DFT results

hexagonal ZrCo6P4 [P-6m2], biaxial ε∥ = -1.2%, (10-10) plane by DFT-PBEsol -> electronic density of states near the Fermi level (within about 0.4 eV) 0.658 states/eV per atom, strain energy 4.673 meV atom⁻¹, average in-plane stress (tensile positive) -5.614 GPa
orthorhombic ZrPd7As2 [Fmmm], Pt incorporated on the Pd sublattice (12-fold site), 1-in-21 replacement by DFT-PBEsol -> electronic density of states near the Fermi level (within about 0.4 eV) 0.420 states/eV per atom